chalcopyrite magnesium germanium diphosphide, +3% biaxial strain in the (001) plane by HSE12 → strong optical absorption onset E_onset at 10 μm⁻¹ 3.027 eV, optical reflectivity at a wavelength of 589 nm 26.70 %, n at 589 nm 3.138, imaginary part of the refractive index at 589 nm 0.000, n at 193 nm 2.054, imaginary part of the refractive index at 193 nm 2.542
Ti2Nb2Ir in I4/mmm by r2SCAN → reflectance at 450 nm 54 %, reflectance at 550 nm 62 %, reflectance at 633 nm 66 %, reflectance at 650 nm 67 %
Ba2CaCuMo2F14 in C2/c by r2SCAN+U shifted to the HSE06 gap → refractive index n at 39° from [100] (λ = 589 nm) 1.60, principal index of refraction at λ = 589 nm with vibration direction 39° from c 1.70, refractive index for 589 nm light polarised parallel to the b-axis 1.70
Y3O2F5 in Pnma by r2SCAN → band gap pressure coefficient 42.3 meV/GPa, calculated band gap volume deformation potential -4.59 eV, calculated volume deformation potential of the minimum direct band gap -4.59 eV, bulk modulus B 108 GPa
scheelite-type SrMoO4 in I41/a, O vacancy by r2SCAN with HSE06 band edges (remark: further charges may be stable) → 300 K emission peak width (FWHM) for capture of a CBM electron by the +2 charge state 0.72 eV
SrCF in C2/m by r2SCAN+SOC → spin-orbit-induced spin splitting in the valence band 0.00 meV, VB spin-splitting coefficient α 0.00 eV Å, spin splitting Δ_CB 0.00 meV, spin-splitting strength α in the conduction band 0.00 eV Å
NaP4N7 in C2/c by r2SCAN → C44 102 GPa, C55 53.4 GPa, C66 77.7 GPa, C15 4.2 GPa, C25 -21.5 GPa, C35 -17.4 GPa
GaAl2As3 in Imm2, at 2 GPa by r2SCAN → a 3.980 Å, b-axis lattice constant 11.94 Å, cell length c 5.624 Å, calculated density 4.331 g/cm3, average nearest-neighbor distance 2.436 Å, minimum distance from Al to its nearest neighbors 2.435 Å
Fe5B6 in Cmmm by r2SCAN+rVV10 → shear modulus μ 168 GPa, tensile modulus 412 GPa
Ba2ZnGa3Ge4 in P-4m2 by r2SCAN → ε_2^inter(0.5 eV) 36, ε_2^inter(0.75 eV) 29, ε_2^inter(1 eV) 20, ε_2^inter(1.25 eV) 15, ε_2^inter(1.5 eV) 16, ε_2^inter(2 eV) 24
V4FeRu in P4/mmm by r2SCAN → compression modulus 182 GPa
Zr2TiNi2Pd2As4 in Pm by r2SCAN → plasma energy ħω_p 0.85 eV, v_F,rms 1.74 ×10⁵ m/s, product of resistivity and mean free path 128 ×10⁻¹⁶ Ω m², lowest plasma frequency ω_p 0.51 eV, maximum plasma frequency 1.04 eV, ρλ along the most favorable axis 82.1 ×10⁻¹⁶ Ω m²
CuInS2(101) [I-42d] deposited on Ge(110) [Fd-3m], coincidence cell 2 by r2SCAN+rVV10 with HSE06 band edges → valence band step from the substrate to the film -0.856 eV, conduction band step from the substrate to the film -0.338 eV
Sr4CaAl9 in R-3m, element: Al by a learned potential, harmonic, on a structure that the potential relaxed and DFT didn't → MLIP-predicted lowest ω_opt(Γ) (< 0 if imaginary) 73 cm-1, highest zone-centre mode wavenumber from an ML force field neglecting LO/TO splitting 331 cm-1, minimum phonon frequency over cell-doubling q-points with a machine-learned interatomic potential (negative values denote imaginary frequencies) 36 cm-1, largest imaginary phonon frequency from a machine-learning potential (given as negative, 0 if none) 0 cm-1, highest phonon frequency from a machine-learned interatomic potential 331 cm-1, MLIP-predicted mean phonon wavenumber 171 cm-1
RhPdSn (100) in Pnma by r2SCAN → E_vac − E_F 4.62 eV
PdAu2Sn2Sb2 in C2/m by r2SCAN → number of electrons in occupied 5p states per Sn atom 2.5, Sn 5p-band center vs. E_F (occupied states) -3.42 eV, number of electrons in occupied 5s states per Sb atom 1.8, Sb 5s-band center vs. E_F (occupied states) -9.46 eV, number of electrons in occupied 5p states per Sb atom 3.4, Sb 5p-band center vs. E_F (occupied states) -3.36 eV
Y4PtZn3 in P4/mmm by r2SCAN → nearest-neighbour bond length d(Y–Pt) 3.02 Å, nearest-neighbour bond length d(Y–Zn) 3.05 Å
strontium disulfide (SrS2) in I4/mcm by r2SCAN → conduction-band effective mass 0.57 m0
chalcostibite copper antimony disulphide, Cu_{Sb}, in the growth that favours it most by r2SCAN+rVV10 with HSE06 band edges (remark: further charges may be stable) → defect formation energy at the valence band maximum (q = -1) 1.94 eV, defect formation energy at the valence band maximum (q = -2) 2.14 eV, defect formation energy at the valence band maximum (q = -4) 4.59 eV
ScCo5 in P6/mmm by r2SCAN → site-resolved magnetic moment (Sc) -0.41 μB
Ca2ScGaO in P4/mmm by r2SCAN → plasma energy ħω_p 0.92 eV, v_F,rms 2.16 ×10⁵ m/s, product of resistivity and mean free path 144 ×10⁻¹⁶ Ω m², lowest plasma frequency ω_p 0.75 eV, maximum plasma frequency 0.99 eV, ρλ along the most favorable axis 127 ×10⁻¹⁶ Ω m²
LiZrSn in P4/nmm by r2SCAN → shear modulus μ 31 GPa, tensile modulus 82 GPa
LaErS3 in P21/m by r2SCAN → energy separation between the two highest valence bands 0.07 eV
Sr12RhPd6 in R-3 by r2SCAN → 4d-projected local density of states at the Fermi level per eV per strontium atom 0.51, 4d-projected local density of states at the Fermi level per eV per rhodium atom 0.14, 4d-projected local density of states at the Fermi level per eV per palladium atom 0.061